| compound | space group | theory | remark | total spin moment [μB/formula unit] |
|---|---|---|---|---|
| triclinic Fe6O7 | P1, No. 1 | r2SCAN+U+rVV10 | the magnetic order is undecided | 1.00 |
| trigonal Cs2Sb2B2O7 | P-3m1, No. 164 | r2SCAN+rVV10 | - | 0.00 |
| tetragonal Ag2HgGeTe4 | I-4, No. 82 | DFT (r2SCAN) | - | 0.00 |
| KPbMnCl5 | C2/c | r2SCAN+U+rVV10 | - | 0.00 |
| NaGdHg2O4 | C2/c | DFT (r2SCAN) | - | 0.00 |
| hexagonal cesium trichlorochromate(II) | P63/mmc, No. 194 | hybrid DFT (HSE06) | other calculations of this phase find no net moment | 4.0 |
| cubic CdPd15Pt18Se30 | P-43m, No. 215 | DFT (r2SCAN) | - | 0.00 |
| hexagonal Os3Ir2Cu3 | P-6m2, No. 187 | DFT (r2SCAN) | - | 0.00 |
| EuPtSn | Pnma | DFT (r2SCAN) | - | 0.00 |
| tetragonal LaCe2SnO | P4/mmm, No. 123 | PBEsol+SOC | another spin order may be lower | 1.43 |
| tetragonal Na2CdSnSe4 | I-42m, No. 121 | r2SCAN+rVV10 | - | 0.00 |
| SrGdAl3O7 melilite | Cmm2, No. 35 | PBE+U | other calculations of this phase find no net moment | 7.00 |
| monoclinic Ce2Y2CI5 | C2/m, No. 12 | r2SCAN+rVV10 | - | 0.00 |
| hexagonal GdAgO2 | P63/mmc, No. 194 | r2SCAN+SOC | other calculations of this phase find no net moment | 6.98 |
| tetragonal uranium dibismuthide | P4/nmm, No. 129 | HSE12 | not the ground state | 2.08 |
| Sc4RuRhPb2 | P4/mmm | DFT (r2SCAN) | - | 0.00 |
| cubic YBe2F7 | Pa-3, No. 205 | DFT-PBEsol | - | 0.00 |
| orthorhombic Hf3Be4H | Imm2, No. 44 | DFT (r2SCAN) | - | 0.00 |
| ZnZrN2 | P-3m1 | r2SCAN+D4 | - | 0.00 |
| triclinic NiCo3S4 | P1, No. 1 | r2SCAN+rVV10 | - | 0.00 |
| tetragonal Rb2Sr(O2)2Ne | I-42d, No. 122 | DFT (r2SCAN) | - | 0.00 |
| MgCu4P2 | R-3m | DFT (r2SCAN) | - | 0.00 |
| rhombohedral LiTmS2 | R-3m, No. 166 | PBEsol+SOC | other calculations of this phase find no net moment | 1.70 |
| trigonal Pt7Ni2 | P-31m, No. 162 | hybrid DFT (HSE06) | other calculations of this phase find no net moment | 4.70 |
| tetragonal Mn6RuPt | P4/mmm, No. 123 | DFT (r2SCAN) | - | 7.55 |
| tetragonal CoAlB | I4/mmm, No. 139 | DFT (r2SCAN) | the magnetic order is undecided | 0.00 |
| triclinic RbWMoBr7 | P1, No. 1 | r2SCAN+rVV10 | - | 0.00 |
| Ba5CAs2 | C2 | DFT (r2SCAN) | - | 0.00 |
| Na2LiFeF6 | P21/c | PBE+U | other calculations of this phase find no net moment | 5.0 |
| orthorhombic cobalt ditelluride | Pnnm, No. 58 | DFT-PBEsol | - | 0.31 |
| Hg27PS26 | F-43m | HSEsol | - | 0.00 |
| Mg4Ti3O10 | C2/c | hybrid DFT (HSE06) | - | 0.00 |